Simulation summary

compound & symmetry & case & method & result \\
\hline
orthorhombic BaGa₄O₇ & #62 & temperature: 300, mass of: Ga, mass: 27.0 & Boltzmann equation in r²SCAN, with Ga's mass set to 27 & mean phonon Γ/ω at 300 K (r2SCAN BTE, atomic mass of one species altered) 3.25 %; off-diagonal share of the phonon thermal conductivity at 300 K from r2SCAN Boltzmann transport with one atomic species assigned a different mass 35.64 %; r2SCAN BTE 4ph share of heat-carrying phonon scattering at T = 300 K with mass substitution on one element 12.9 %; phonon mean free path at 50% cumulative lattice thermal conductivity at 300 K (BTE, r2SCAN, one element's mass changed) 1.9 nm \\
tetragonal Cu₉Be₅AuSi₅S₂₀ & #82 & temperature: 300, mass of: Au, mass: 63.5 & Boltzmann equation in r²SCAN, with Au's mass set to 63.5 & mean phonon Γ/ω at 300 K (r2SCAN BTE, atomic mass of one species altered) 2.93 %; r2SCAN BTE 4ph share of heat-carrying phonon scattering at T = 300 K with mass substitution on one element 15.3 %; phonon mean free path at 50% cumulative lattice thermal conductivity at 300 K (BTE, r2SCAN, one element's mass changed) 47.8 nm \\